{"formula": "ZrSnSe4", "sg": "P2/m", "xc": "hybrid DFT (HSE06)", "electronic DOS in a window of about ±0.2 eV centered on the Fermi energy [states/eV per atom]": 0.054}
{"formula": "TiO2", "sg": "Pnma", "xc": "r2SCAN shifted to the HSE06 gap", "E_onset (direct absorption, α = 1/μm) [eV]": 4.10, "computed offset of the absorption onset above the band gap [eV]": 0.30, "E_onset (direct absorption, α = 10/μm) [eV]": 4.40, "optical absorption coefficient for vertical transitions at a wavelength of 589 nm [per μm]": 0.00, "limiting efficiency of a 0.5-micrometre-thick solar cell based on the direct absorption spectrum [%]": 0.0}